{"compound": "HLaO2", "space_group": "No. 11", "method": "r2SCANh", "unit cell volume (Z = 2) [Å³]": 107.2, "volume per atom [Å³]": 13.40}
{"compound": "Ba4Nb9O16", "space_group": "No. 139", "method": "DFT-r2SCAN", "volume of the conventional unit cell (Z = 2) [Å³]": 805.0, "volume per atom [Å³]": 13.88}
{"compound": "spinel lithium zinc niobate", "method": "DFT-PBEsol", "cell volume [Å³]": 306.9, "number of atoms in the cell": 28, "volume per atom [Å³]": 10.96}
{"compound": "Sr2AgIn12", "space_group": "P4/nbm", "method": "DFT-r2SCAN", "unit-cell volume (30 atoms) [Å³]": 828.9}
{"compound": "Mn5Rh", "space_group": "No. 38", "method": "DFT-PBEsol", "unit cell volume [Å³]": 130.6, "number of atoms in the cell": 12}
{"compound": "Ag2S3SeSiSr", "space_group": "No. 1", "method": "DFT-r2SCAN", "volume of the unit cell (Z = 1) [Å³]": 182.3, "volume per atom [Å³]": 22.79}
{"compound": "BrGaIn2Te4", "space_group": "No. 5", "method": "r2SCAN+rVV10", "unit cell volume (Z = 2) [Å³]": 559.4}
{"compound": "BBeFe", "space_group": "No. 63", "method": "DFT-r2SCAN", "volume of the conventional unit cell [Å³]": 95.88, "number of formula units Z": 4, "volume per atom [Å³]": 7.990}
{"compound": "VFe2Al3", "space_group": "P-3m1", "method": "DFT-r2SCAN", "cell volume V (6 atoms) [Å³]": 78.78}
{"compound": "C3H5NTe2", "space_group": "No. 2", "method": "rVV10", "cell volume (Z = 2) [Å³]": 329.7}
{"compound": "Au2GaSb", "space_group": "No. 166", "method": "MS-B86bl", "unit cell volume (hexagonal axes, Z = 3) [Å³]": 246.1, "volume per atom [Å³]": 20.51}
{"compound": "LaO3Sc", "space_group": "No. 15", "method": "DFT-r2SCAN", "volume of the unit cell (40 atoms) [Å³]": 532.6}
{"compound": "KTbGeSeS3", "space_group": "P212121", "method": "DFT-PBEsol", "volume of the unit cell (Z = 4) [Å³]": 718.8}
{"compound": "Cs2I6NaNd", "space_group": "No. 225", "method": "r2SCAN+rVV10", "volume of the conventional unit cell (40 atoms) [Å³]": 1845}
{"compound": "Al2As3Ga2P", "space_group": "No. 25", "method": "DFT-HSE06", "unit cell volume [Å³]": 176.5, "number of formula units Z": 1}
{"compound": "MgBe3S4", "space_group": "Pmn21", "method": "DFT-HSE06", "cell volume V [Å³]": 258.6, "number of atoms in the cell": 16}
{"compound": "Ga2Mg2S4Se", "space_group": "No. 164", "method": "r2SCAN+rVV10", "unit cell volume [Å³]": 185.3, "number of atoms in the cell": 9}
{"compound": "CrGeSn", "space_group": "No. 107", "method": "PET-OMat-S (machine-learned potential)", "unit-cell volume (6 atoms) [Å³]": 99.14}
{"compound": "ZnIn2Te4", "space_group": "I-4", "method": "PET-OMAD-S (machine-learned potential)", "cell volume V (14 atoms) [Å³]": 456.8}
{"compound": "H7N3O2Sn2", "space_group": "No. 2", "method": "HSE06+D3(BJ)", "cell volume [Å³]": 332.2, "number of atoms in the cell": 28}
{"compound": "yttrium oxyselenide (Y2O2Se)", "space_group": "No. 164", "method": "optB86b-vdW", "volume of the conventional unit cell [Å³]": 85.90, "number of formula units Z": 1}
{"compound": "Al2Ta", "space_group": "No. 191", "method": "DFT-r2SCAN", "unit cell volume [Å³]": 48.12, "number of atoms in the cell": 3}
{"compound": "Pt4RbY", "space_group": "No. 166", "method": "DFT-PBEsol", "unit-cell volume (hexagonal axes, 36 atoms) [Å³]": 694.8, "volume per atom [Å³]": 19.30}
{"compound": "P2Rb4Zn", "space_group": "No. 166", "method": "DFT-PBEsol", "unit cell volume (hexagonal axes) [Å³]": 778.9, "number of atoms in the cell": 21}
{"compound": "CrCuHfSe4", "space_group": "No. 10", "method": "SCAN", "unit cell volume (14 atoms) [Å³]": 286.1}
{"compound": "CuLi5O4", "space_group": "No. 12", "method": "r2SCAN-L", "volume of the conventional unit cell (20 atoms) [Å³]": 187.6, "volume per atom [Å³]": 9.378}
{"compound": "AgNdO2", "space_group": "No. 141", "method": "MACE-MPA-0 (machine-learned potential)", "volume of the unit cell [Å³]": 259.8, "number of formula units Z": 4}
{"compound": "rhombohedral titanium trifluoride", "method": "DFT-r2SCAN", "unit cell volume (hexagonal axes, Z = 6) [Å³]": 342.5}
{"compound": "HfSSe", "space_group": "No. 10", "method": "PET-OMat-S+D3(BJ) (machine-learned potential)", "unit cell volume (6 atoms) [Å³]": 138.0}
{"compound": "CsLuSSe", "space_group": "R3m", "method": "DFT (LDA)", "unit cell volume (hexagonal axes) [Å³]": 327.8, "number of atoms in the cell": 12}
{"compound": "BaSc2Se4", "space_group": "No. 63", "method": "DFT-r2SCAN", "volume of the unit cell [Å³]": 728.0, "number of formula units Z": 4}
{"compound": "SrHfPt", "space_group": "P4/nmm", "method": "DFT-r2SCAN", "unit cell volume [Å³]": 162.9, "number of formula units Z": 2}